Mn3Te4 (space group Cmmm) by r²SCAN -> net magnetization 1.86 μB/atom
Ta4Zn4LiNaF30 (space group P2/c) by r²SCAN -> net magnetization 0.00 μB/atom
RhPd2Pt2 (space group C2/m) by r²SCAN -> net magnetization 0.53 μB/atom
VCrO3 (space group R-3) by r2SCAN+U -> net magnetization 0.00 μB/atom
FeMn3B3C (space group Pm), +2.4% equibiaxial strain in (001), other strain components zero by TASK -> net magnetization 1.26 μB/atom
Cs3Ce3ThTe8 (space group R-3m) by r2SCAN+rVV10 -> net magnetization 0.20 μB/atom
MoSn2TlF8 (space group P-1) by r2SCAN+U -> net magnetization 0.25 μB/atom
SrRuFeB2 (space group I-4m2) by r²SCAN -> net magnetization 0.39 μB/atom